Simulation summary

We ran optB88-vdW on NaH2N (P42/ncm, tetragonal) and found that its cell volume V (16 atoms) is 151.3 Å³ and its volume per atom is 9.454 Å³. We ran r2SCAN+rVV10 on BiAs3O6 (P212121, orthorhombic) and found that its cell volume V (Z = 4) is 622.0 Å³.